Calculated properties

According to DFT-r2SCAN, a (10$\bar{1}$1) slab of Ga3 Pd4 Sc1 (space group R3) has a surface energy γ of 1.27 J/m2.
At the DFT-r2SCAN level, a (012) slab of Ca1 La1 Mg1 O6 Ta1 (space group P2$_1$) shows a surface energy γ of 1.47 J/m2.
At the DFT-r2SCAN level, the (101) surface of Sr2Pt4In3 (space group Cmce) shows a surface energy γ of 0.91 J/m2.
At the DFT-r2SCAN level, a (10$\bar{1}$1) slab of Ba3 Ir1 La1 O6 (space group R$\bar{3}$c) (top layer a half layer of Ir, then O) shows a surface energy γ of 1.06 J/m2.
At the DFT-PBEsol level, a (0001) slab of Li3 Ni2 (space group R$\bar{3}$m) shows a surface energy γ of 0.66 J/m2.
At the DFT-r2SCAN level, a (010) slab of In5 S7 (space group C2/m) (top layer In5 S7, then In5 S7) shows a surface energy γ of 0.51 J/m2.
According to DFT-r2SCAN, a (100) slab of Ga2 Hf1 Li1 Rh4 (space group P4/mmm) has a surface energy γ of 1.90 J/m2.
According to r2SCAN+rVV10, the (201) surface of Zr5TaSi4 (space group P4/m) has a surface energy γ of 2.30 J/m2.